Computed values

We ran r²SCAN on F11Hf2La (Ibam, #72) (temperature: 300 K) and found that its intragrain lattice thermal conductivity along a for a grain size of 100 nm is 1.3 W/(m K), its b-axis lattice thermal conductivity of a single 100 nm grain is 1.1 W/(m K) and its grain-interior phonon thermal conductivity parallel to c at 100 nm grain size is 0.67 W/(m K).